1. silicon monotelluride (SiTe) (Pnma, orthorhombic): HSE06+D3 net magnetic moment per formula unit 0.00 μB
2. KCN (Pmmn): r2SCAN total spin moment 0.00 μB per formula unit